Computed values

BaAgTeF (P4/nmm); DFT (PBEsol); density 6.830 g/cm3; mean NN distance 2.747 angstrom; cell parameter a 4.486 angstrom; unit-cell edge length c 9.466 angstrom; mean Ba-site bond distance (CN = 4) 2.647 angstrom
amorphous 51HfO₂–49TiO₂ (mol%); r²SCAN+rVV10 (remark: a learned potential made the glass); density 6.91 g/cm3
FeGa (P4/mmm); r2SCAN meta-GGA; density 7.99 g/cm3; formation energy ΔEcp relative to the most competing phases 89 meV atom⁻¹; E_coh per atom 3.78 eV per atom; density of states at the Fermi energy 0.37 per eV per atom
SiTeO₅ (Pnma); r²SCAN+rVV10; density 4.87 g/cm3; formation energy ΔEcp relative to the most competing phases 16 meV atom⁻¹; E_coh per atom 4.95 eV per atom
KSbTe₂ (Fd-3m); r²SCAN+rVV10; density 4.96 g/cm3; formation energy ΔEcp relative to the most competing phases 28 meV atom⁻¹; E_coh per atom 2.76 eV per atom
AlCr₄SiS₈ (P2₁); r²SCAN+U; density 3.20 g/cm3; formation energy ΔEcp relative to the most competing phases 32 meV atom⁻¹; density of states at the Fermi energy 0.10 per eV per atom
BeGa₂GeN₄ (P3m1); r2SCAN meta-GGA; density 5.45 g/cm3; formation energy ΔEcp relative to the most competing phases 170 meV atom⁻¹; E_coh per atom 4.60 eV per atom
PbCdUO₆ (Pmma); r2SCAN meta-GGA; density 8.46 g/cm3; formation energy ΔEcp relative to the most competing phases 15 meV atom⁻¹; E_coh per atom 5.01 eV per atom